Calculations on WTe2I [Pmmn] with r2SCAN+rVV10 yield a volume of the unit cell of 475.4 Å³ and a number of atoms in the cell of 16.
Calculations on Hg3Ga2S2Br4 [C2/m] with r2SCAN+rVV10 yield a volume of the unit cell (Z = 2) of 615.6 Å³ and a volume per atom of 27.98 Å³.
Calculations on RbGaH [R-3m] with OFR2 yield a volume of the unit cell (hexagonal axes) of 412.7 Å³ and a number of atoms in the cell of 18.
With DFT (PBEsol), we obtain for RuAsSe [P2_1] a volume of the unit cell (Z = 4) of 208.0 Å³.
Calculations on PbZnGeS4 [R3m] with PBE+D3(BJ) yield a volume of the unit cell (hexagonal axes, 21 atoms) of 483.3 Å³.
Calculations on Ni4In3Sn3 [P2/c] with PET-OMat-S (machine-learned potential) yield a volume of the unit cell (Z = 2) of 371.1 Å³.
Calculations on C10H10O4S2 [P-1] with HSE06+D3 yield a volume of the unit cell (26 atoms) of 260.8 Å³ and a volume per atom of 10.03 Å³.
With rVV10, we obtain for Ta2W2MoS10 [Cm] a volume of the unit cell of 571.0 Å³ and a number of formula units Z of 2.
With DFT (r2SCAN), we obtain for YGa4AlN6 [P3m1] a volume of the unit cell (12 atoms) of 146.7 Å³.
With SevenNet-0 (machine-learned potential), we obtain for W2B3 [Imm2] a volume of the unit cell of 99.56 Å³ and a number of formula units Z of 2.
Calculations on In3GaPAs2Sb [Pm] with DFT (PBEsol) yield a volume of the unit cell of 219.9 Å³ and a number of atoms in the cell of 8.
Calculations on HfV4C5 [R-3m] with GFN1-xTB (tight binding) yield a volume of the unit cell (hexagonal axes, Z = 3) of 280.3 Å³.
Calculations on TiSi4C5 [P3m1] with DFT (r2SCAN) yield a volume of the unit cell of 108.7 Å³ and a number of formula units Z of 1.
With DFT (PBEsol), we obtain for rutile-type tungsten dioxide a volume of the unit cell (Z = 2) of 65.62 Å³.
Calculations on LiYSe2 [P3m1] with DFT (PBEsol) yield a volume of the unit cell (4 atoms) of 97.79 Å³.
With MACE-MPA-0 (machine-learned potential), we obtain for Sr2PtTeO6 [I4/m] a volume of the unit cell of 280.9 Å³, a number of formula units Z of 2 and a volume per atom of 14.04 Å³.